Task: estimate the r2SCAN result for Sc2AlGe2 (space group Immm, no. 71).
Answer: G-modulus 58.3 GPa, tensile modulus 145 GPa, Poisson ratio (ν) 0.24, ρ 4.72 g/cm^3, B 94.3 GPa and universal anisotropy index (5G_V/G_R + K_V/K_R − 6) 0.32

Task: estimate the r2SCAN result for VCo4Ga3 (space group I4/mmm, no. 139).
Answer: G-modulus 90.5 GPa, tensile modulus 234 GPa, Poisson ratio (ν) 0.29, ρ 8.77 g/cm^3, B 187 GPa and universal anisotropy index (5G_V/G_R + K_V/K_R − 6) 0.71

Task: estimate the r2SCAN+rVV10 result for cubic perovskite YRh3B.
Answer: G-modulus 96 GPa and tensile modulus 248 GPa

Task: estimate the r2SCAN result for Ca3N2 (space group C2/m, no. 12).
Answer: G-modulus 35.0 GPa, tensile modulus 90.8 GPa, Poisson ratio (ν) 0.30, ρ 2.88 g/cm^3, B 74.7 GPa and universal anisotropy index (5G_V/G_R + K_V/K_R − 6) 1.3
Experimentally, Ca3N2 (Ia-3) has a density of 2.62 g/cm³.

Q: What does r2SCAN give for Rh4Cu3 (space group I4/mmm, no. 139)?
A: The G-modulus is 92.3 GPa, the tensile modulus is 242 GPa, the Poisson ratio (ν) is 0.31, the ρ is 11.1 g/cm^3 and the B is 213 GPa.

Q: What does r2SCAN give for La3O3S (space group R-3, no. 148)?
A: The G-modulus is 45.2 GPa, the tensile modulus is 116 GPa, the Poisson ratio (ν) is 0.28, the ρ is 5.58 g/cm^3, the B is 89.2 GPa and the universal anisotropy index (5G_V/G_R + K_V/K_R − 6) is 0.08.

Q: What does r2SCAN+rVV10 give for CaAg2Te2 (space group P-3m1, no. 164)?
A: The G-modulus is 16 GPa and the tensile modulus is 44 GPa.

Q: What does r2SCAN+rVV10 give for CaYBiSe4 (space group Pnma, no. 62)?
A: The G-modulus is 24 GPa and the tensile modulus is 64 GPa.

Task: estimate the r2SCAN result for YPtZn (space group P-62m, no. 189).
Answer: G-modulus 33.3 GPa, tensile modulus 90.9 GPa, Poisson ratio (ν) 0.36, ρ 9.92 g/cm^3, B 112 GPa and universal anisotropy index (5G_V/G_R + K_V/K_R − 6) 0.13

Task: estimate the r2SCAN result for Mg5Ag3 (space group I4/mmm, no. 139).
Answer: G-modulus 29.9 GPa, tensile modulus 76.9 GPa, Poisson ratio (ν) 0.29, ρ 4.90 g/cm^3, B 59.7 GPa and universal anisotropy index (5G_V/G_R + K_V/K_R − 6) 3.6

Task: estimate the r2SCAN result for Ni9In7Ga2 (space group P6/mmm).
Answer: G-modulus 63 GPa and tensile modulus 161 GPa

Q: What does r2SCAN give for ordered Sr0.5Ca0.5MgSn (space group P3m1, no. 156)?
A: The G-modulus is 30.9 GPa, the tensile modulus is 73.1 GPa, the Poisson ratio (ν) is 0.18, the ρ is 4.04 g/cm^3, the B is 36.4 GPa and the universal anisotropy index (5G_V/G_R + K_V/K_R − 6) is 0.52.

Q: What does r2SCAN give for Ca4Au5Zn3 (space group Pm)?
A: The G-modulus is 19.3 GPa, the tensile modulus is 53.0 GPa, the Poisson ratio (ν) is 0.37, the ρ is 8.66 g/cm^3, the B is 67.2 GPa and the universal anisotropy index (5G_V/G_R + K_V/K_R − 6) is 0.72.

Task: estimate the r2SCAN result for Sr2Pt3AgSi4 (space group P-4m2, no. 115).
Answer: G-modulus 50.1 GPa, tensile modulus 132 GPa, Poisson ratio (ν) 0.31, ρ 8.71 g/cm^3, B 118 GPa and universal anisotropy index (5G_V/G_R + K_V/K_R − 6) 0.40

Task: estimate the r2SCAN result for Sr3Sc2Ge3O12 (space group Ia-3d, no. 230).
Answer: G-modulus 70 GPa and tensile modulus 177 GPa

Q: What does r2SCAN+rVV10 give for CaAs2O6 (space group P-31m)?
A: The G-modulus is 75 GPa and the tensile modulus is 190 GPa.